Simulation summary

When SrCaSi [Pnma] is calculated with DFT (PBE), the volume of the conventional unit cell (12 atoms) is 364.7 Å³.
When H4NiO2F2 [C2/m, No. 12] is calculated with BEEF-vdW, the volume of the conventional unit cell is 159.4 Å³, the number of atoms in the cell is 18 and the volume per atom is 8.858 Å³.
We ran DFT (PBEsol) on CdPbGePAs [P1, No. 1] and found that its volume of the conventional unit cell is 121.4 Å³, its number of formula units Z is 1 and its volume per atom is 24.28 Å³.
We ran DFT (PBE) on TmCoSi [Pnma, No. 62] and found that its volume of the conventional unit cell (12 atoms) is 194.0 Å³ and its volume per atom is 16.17 Å³.